DFT results

ordered CaIrGa0.5Al1.5 (space group Cm, monoclinic) by r²SCAN → Ca 3d partial density of states at the Fermi level per eV per Ca atom 0.30, Ir 5d partial density of states at the Fermi level per eV per Ir atom 0.38, Ga 4s partial density of states at the Fermi level per eV per Ga atom 0.045, Ga 4p partial density of states at the Fermi level per eV per Ga atom 0.43, Al 3p partial density of states at the Fermi level per eV per Al atom 0.41
CrTi3Te8 (space group R-3m, rhombohedral) by r²SCAN+rVV10 → Cr 3d partial density of states at the Fermi level per eV per Cr atom 0.17, Ti 3d partial density of states at the Fermi level per eV per Ti atom 0.41, Te 5s partial density of states at the Fermi level per eV per Te atom 0.003, Te 5p partial density of states at the Fermi level per eV per Te atom 0.24
Zn7Al6 (space group R-3m, rhombohedral) by r²SCAN → Zn 3d partial density of states at the Fermi level per eV per Zn atom 0.014, Al 3p partial density of states at the Fermi level per eV per Al atom 0.29
Ca8Pd2In (space group C2/m, monoclinic) by r²SCAN → Ca 3d partial density of states at the Fermi level per eV per Ca atom 0.45, Pd 4d partial density of states at the Fermi level per eV per Pd atom 0.056, In 5s partial density of states at the Fermi level per eV per In atom 0.017, In 5p partial density of states at the Fermi level per eV per In atom 0.95
YbPuGe2O7 (space group C2, monoclinic) by r²SCAN+U → Yb 5d partial density of states at the Fermi level per eV per Yb atom 0.010, Yb 4f partial density of states at the Fermi level per eV per Yb atom 3.72, Pu 6d partial density of states at the Fermi level per eV per Pu atom 0.025, Pu 5f partial density of states at the Fermi level per eV per Pu atom 3.73, Ge 4s partial density of states at the Fermi level per eV per Ge atom 0.006, Ge 4p partial density of states at the Fermi level per eV per Ge atom 0.006
NbTe2 (space group Fmm2, orthorhombic) by r²SCAN+rVV10 → Nb 4d partial density of states at the Fermi level per eV per Nb atom 0.74, Te 5s partial density of states at the Fermi level per eV per Te atom 0.009, Te 5p partial density of states at the Fermi level per eV per Te atom 0.17
TaAl12 (space group Im-3) by r²SCAN → Ta 5d partial density of states at the Fermi level per eV per Ta atom 1.96, Al 3p partial density of states at the Fermi level per eV per Al atom 0.35
La2CuZn (space group P4/mmm, tetragonal) by r²SCAN → La 5d partial density of states at the Fermi level per eV per La atom 1.59, La 4f partial density of states at the Fermi level per eV per La atom 0.12, Cu 3d partial density of states at the Fermi level per eV per Cu atom 0.20, Zn 3d partial density of states at the Fermi level per eV per Zn atom 0.027